Computed values

rev-vdW-DF2 run on ScGe2SbS5 in P3m1, sheet, 2 layers finished: cleavage energy E_cl = 0.44 J/m^2